formula	symmetry	functional	cell volume V [Å³]	number of formula units Z
Zn<sub>4</sub>S<sub>3</sub>Te	Amm2	PET-MAD-S 1.6 (machine-learned potential)	347.8	2